Simulation summary

[r²SCAN+rVV10 shifted to the HSE06 gap] NH4PO3 (P212121, orthorhombic): photon energy hν at the 1 per micron onset of direct absorption = 7.91 eV, calculated onset–gap separation (E_onset − E_gap) = 0.53 eV, photon energy hν at the 10 per micron onset of direct absorption = 9.04 eV, α_direct at λ = 589 nm = 0.00 per μm, ideal solar conversion efficiency of a 0.5 micron thick PV cell without phonon-assisted absorption = 0.0 %